## TiSi2(010) [Cmcm]/CsPbCl3(100) Schottky contact
r²SCAN+rVV10 with HSE06 band edges results
remark: this method failed a lab check: a barrier's change between two metals on one substrate
hole barrier: 1.02 eV